DFT results

Task: estimate the r²SCAN+rVV10 result for amorphous (ZnO)0.491(SnO2)0.282(Al2O3)0.129(In2O3)0.098 (remark: a learned potential made the glass).
Answer: mean Born charge (Al) 2.81 e, mean Born charge (In) 3.22 e, mean Born charge (O) -2.03 e, mean Born charge (Sn) 3.96 e and mean Born charge (Zn) 2.15 e

Q: What does r²SCAN+rVV10 give for amorphous (ZnO)0.83(Ga2O3)0.064(WO3)0.106 (remark: a learned potential made the glass)?
A: The mean Born charge (Ga) is 2.89 e, the mean Born charge (O) is -2.06 e, the mean Born charge (W) is 5.65 e and the mean Born charge (Zn) is 2.16 e.

Task: estimate the r²SCAN+rVV10 result for amorphous (B2O3)0.408(TiO2)0.4(Al2O3)0.192 (remark: a learned potential made the glass).
Answer: mean Born charge (Al) 2.98 e, mean Born charge (B) 2.46 e, mean Born charge (O) -1.87 e and mean Born charge (Ti) 4.31 e

Task: estimate the r²SCAN+rVV10 result for amorphous Sb48Te29Se23 (at.%) (remark: a learned potential made the glass).
Answer: mean Born charge (Sb) 2.66 e, mean Born charge (Se) -2.72 e and mean Born charge (Te) -2.30 e

Q: What does r²SCAN+rVV10 give for amorphous (Ta2O5)0.94(Ga2O3)0.06 (remark: a learned potential made the glass)?
A: The mean Born charge (Ga) is 3.30 e, the mean Born charge (O) is -2.43 e and the mean Born charge (Ta) is 6.11 e.

Task: estimate the r²SCAN+rVV10 result for amorphous Si0.9B0.1O1.3N0.433 (remark: a learned potential made the glass).
Answer: mean Born charge (B) 1.95 e, mean Born charge (N) -1.96 e, mean Born charge (O) -1.69 e and mean Born charge (Si) 3.17 e

Q: What does r²SCAN+rVV10 give for Si–Y–O–N glass (27.8 at.% Si, 11.4 at.% Y, 37.1 at.% O and 23.7 at.% N) (remark: a learned potential made the glass)?
A: The mean Born charge (N) is -2.34 e, the mean Born charge (O) is -2.03 e, the mean Born charge (Si) is 3.19 e and the mean Born charge (Y) is 3.70 e.

Q: What does r²SCAN+rVV10 give for amorphous Ge31Sb7Se62 (at.%) (remark: a learned potential made the glass)?
A: The mean Born charge (Ge) is 2.30 e, the mean Born charge (Sb) is 2.69 e and the mean Born charge (Se) is -1.46 e.

Q: What does r²SCAN+rVV10 give for amorphous (HfO2)0.854(ZrO2)0.104(La2O3)0.042 (remark: a learned potential made the glass)?
A: The mean Born charge (Hf) is 4.97 e, the mean Born charge (La) is 4.35 e, the mean Born charge (O) is -2.52 e and the mean Born charge (Zr) is 5.09 e.

Task: estimate the r²SCAN+rVV10 result for amorphous (Al2O3)0.73(Nb2O5)0.27 (remark: a learned potential made the glass).
Answer: mean Born charge (Al) 3.00 e, mean Born charge (Nb) 5.20 e and mean Born charge (O) -2.04 e

Q: What does r²SCAN+rVV10 give for amorphous Ti64Hf14Nb13Si9 oxide (remark: a learned potential made the glass)?
A: The mean Born charge (Hf) is 5.39 e, the mean Born charge (Nb) is 6.09 e, the mean Born charge (O) is -2.53 e, the mean Born charge (Si) is 4.01 e and the mean Born charge (Ti) is 5.20 e.

Q: What does r²SCAN+rVV10 give for amorphous Hf0.52Si0.48O0.8N0.8 (remark: a learned potential made the glass)?
A: The mean Born charge (Hf) is 4.70 e, the mean Born charge (N) is -2.78 e, the mean Born charge (O) is -2.36 e and the mean Born charge (Si) is 3.48 e.

Q: What does r²SCAN+rVV10 give for amorphous (Ta2O5)0.409(TiO2)0.54(Sc2O3)0.051 (remark: a learned potential made the glass)?
A: The mean Born charge (O) is -2.54 e, the mean Born charge (Sc) is 4.09 e, the mean Born charge (Ta) is 6.31 e and the mean Born charge (Ti) is 5.05 e.

Q: What does r²SCAN+rVV10 give for amorphous Si84Ba6Al5B5 oxynitride with 41% N (remark: a learned potential made the glass)?
A: The mean Born charge (Al) is 2.74 e, the mean Born charge (B) is 2.02 e, the mean Born charge (Ba) is 2.68 e, the mean Born charge (N) is -2.15 e, the mean Born charge (O) is -1.82 e and the mean Born charge (Si) is 3.17 e.